Calculated properties

Mo3ReTe8 in #25 by r2SCAN+rVV10 -> unit cell volume (Z = 1) 308.8 Å³, volume per atom 25.73 Å³
GeTiO4 in #149 by DFT (PBEsol) -> volume of the conventional unit cell (Z = 2) 256.8 Å³
NbAl2 in P6/mmm by r2SCAN meta-GGA -> cell volume (Z = 1) 48.52 Å³
In4AlAs2P2Sb in C2 by PBEsol+D3 -> unit cell volume 537.1 Å³, number of formula units Z 2, volume per atom 26.85 Å³